First-principles data

Sr2SnBi2 (Immm), wavelength: 1550, thickness: 10 by DFT (PBEsol) -> CIELAB yellow-blue coordinate b* 0.0, chroma C* 1, solar absorptivity of a planar surface 47 %, T$_{vis}$ (daylight, 10 nm thick film) 27 %, width of the photon-energy range with indefinite permittivity 0.57 eV, 1550 nm reflectivity contrast between light polarizations 51 points